DFT results

Formula, Space group, System, Theory, Remark, Result
perovskite ScRhO₃, -, -, DFT (r2SCAN), -, ρ 6.27 g/cc; energy relative to competing phases 22 meV atom⁻¹; atomisation energy per atom 5.95 eV atom⁻¹
MgGeSb₂, I4̄2d, "antimony-site vacancy, in the growth limit that most favours this defect", r²SCAN+rVV10 with HSE06 band edges, -, ΔEf(q = -1) with the Fermi energy at the VBM 2.05 eV; ΔEf(q = -2) with the Fermi energy at the VBM 3.02 eV; ΔEf(q = -3) with the Fermi energy at the VBM 4.10 eV
Ba₃Pb₂ThO₉, P3̄m1, -, DFT (r2SCAN), -, Th 6d orbital occupancy per atom 1.6; Th 6d-band center vs. VBM (occupied states) -2.70 eV; Th 5f orbital occupancy per atom 0.8; Th 5f-band center vs. VBM (occupied states) -1.67 eV; O 2p orbital occupancy per atom 5.0; O 2p-band center vs. VBM (occupied states) -1.76 eV
Ti₂Co₂Sn, R3̄m, -, DFT (r2SCAN), -, N_3d(EF) of Ti in states/(eV·Ti atom) 0.83; N_3d(EF) of Co in states/(eV·Co atom) 0.53; N_5s(EF) of Sn in states/(eV·Sn atom) 0.012; N_5p(EF) of Sn in states/(eV·Sn atom) 0.065
RbNa₂Sn₂Br₇, Imm2, -, r²SCAN+rVV10, -, mean Bader basin volume V_Bader of Rb 34.5 Å³; mean Bader basin volume V_Bader of Na 9.6 Å³; mean Bader basin volume V_Bader of Sn 22.7 Å³; mean Bader basin volume V_Bader of Br 41.6 Å³
Li₂SrCoO₄, I4̄2m, -, r²SCAN+U, -, energy above hull (E_hull) 38 meV atom⁻¹; ρ 3.97 g/cc
orthorhombic triiron boride, -, -, DFT (r2SCAN), -, net spin moment 1.79 μ_B/atom
IrO2, P42/mnm, dilute Y solute on Ir's site, DFT (r2SCAN), with a chemical potential of -0.65 eV for the replaced atom, solution energy relative to the elemental solute -6.43 eV
CuAuZn₃, Cmcm, -, DFT (r2SCAN), -, interband ε2 at 0.5 eV 114; interband ε2 at 0.75 eV 49; interband ε2 at 1 eV 19; interband ε2 at 1.25 eV 13; interband ε2 at 1.5 eV 16; interband ε2 at 2 eV 15
CsDySb₂Te₅, Pnma, -, r²SCAN+rVV10, -, bulk modulus B0 25 GPa
ilmenite-type TlSbO₃, -, -, r²SCAN+rVV10 and r²SCAN, -, Fröhlich coupling constant α for electrons 3.75; Eb (electron polaron) 162 meV; polaron mass for electrons 4.4 m0; hole–LO-phonon Fröhlich coupling αh 2.57; polaronic binding energy of a hole 109 meV; effective mass of the hole polaron 1.4 m0
SrPtP₂, P2/m, -, DFT (r2SCAN), -, interband ε2 at 0.5 eV 4.6; interband ε2 at 0.75 eV 3.6; interband ε2 at 1 eV 3.1; interband ε2 at 1.25 eV 4.4; interband ε2 at 1.5 eV 9.9; interband ε2 at 2 eV 18